1. amorphous SiO2/largely crystalline HfO2 with an oxide layer whose cations are 75% Ge and 25% Be: r2SCAN (remark: a learned potential made the glass) Vt shift -0.013 V, additional thickness 2.292 Å, energy per cation with respect to the bulk crystalline oxide 0.428 eV
2. amorphous SiO2/largely crystalline HfO2 with an oxide layer of 50% Ge and 50% Lu, at 10.9×10¹⁴ cations/cm²: r2SCAN (remark: a learned potential made the glass; this method failed its lab check) Vt shift -0.181 V, additional thickness 3.821 Å, energy per cation with respect to the bulk crystalline oxide 0.183 eV
3. SiO2/HfO2 (amorphous, oxide dipole layer with Y/La = 75/25): r2SCAN (remark: a learned potential made the glass) Vt shift -0.357 V, additional thickness 2.64 Å, energy per cation with respect to the bulk crystalline oxide -0.188 eV